Computed values

Crystal  Space group  Functional  Result
cubic CuSe  No. 216  r2SCAN meta-GGA  unit cell volume 161.7 Å³; number of atoms in the cell 8
zinc-blende SiGe  F-43m  DFT-LDA  unit cell volume 169.7 Å³; number of atoms in the cell 8
chalcopyrite ZnGeSb2  -  r2SCAN meta-GGA  unit cell volume (Z = 4) 455.4 Å³; volume per atom 28.46 Å³
monoclinic BaNiGe  No. 12  r2SCAN meta-GGA  unit cell volume (Z = 4) 303.1 Å³
orthorhombic MnAu2  No. 71  DFT (PBEsol)  unit cell volume 96.00 Å³; number of atoms in the cell 6
tetragonal Hf2GeSiO8  No. 119  MACE-MPA-0+D3(BJ) (machine-learned potential)  unit cell volume 270.7 Å³; number of formula units Z 2; volume per atom 11.28 Å³
monoclinic HfZrTi2O8  No. 3  PET-MAD-S 1.6 (machine-learned potential)  unit cell volume 153.4 Å³; number of formula units Z 1; volume per atom 12.78 Å³
trigonal Na2YO2F  No. 164  r2SCAN meta-GGA  unit cell volume 80.10 Å³; number of atoms in the cell 6
tetragonal HgBeSi2N4  No. 82  r2SCAN meta-GGA  unit cell volume (16 atoms) 164.5 Å³
Al4Se3SH4  P1  optB88-vdW  unit cell volume (Z = 1) 251.9 Å³
hexagonal LaScNi4  No. 191  DFT (PBEsol)  unit cell volume (Z = 1) 97.76 Å³
cubic K2NaIrH6  No. 225  DFT (PBEsol)  unit cell volume (Z = 4) 510.9 Å³
tetragonal NaBaMgGaSe4  No. 82  r2SCAN meta-GGA  unit cell volume 439.4 Å³; number of formula units Z 2; volume per atom 27.46 Å³
trigonal Rb3Mg2CdCl9  No. 164  r2SCAN+rVV10  unit cell volume (15 atoms) 384.0 Å³
monoclinic NiPS3  No. 12  r2SCAN meta-GGA  unit cell volume (20 atoms) 389.4 Å³; volume per atom 19.47 Å³
Hf2MoN3  P-3m1  DFT (PBE)  unit cell volume 67.28 Å³; number of formula units Z 1